{"compound": "SbP2O6F2", "space_group": "P-3", "method": "r2SCAN+rVV10", "absolute local spin moment on Sb including SOC [Bohr magnetons]": 0.19}